With r2SCAN meta-GGA, we obtain for Ba2IrN2 [I4/mmm] a μ_0M_s of 0.068 T and a Fermi-level spin polarization of 25 %.